Simulation summary

compound, space group, case, theory, max. long-lived d moment (PM state) [μ_B], maximum equal-time d-shell moment [μ_B], quasiparticle mass renormalization
MoVPt2Se8, P2, "sheet, 1 layer", PBEsol+DMFT, 1.054, 2.046, 2.136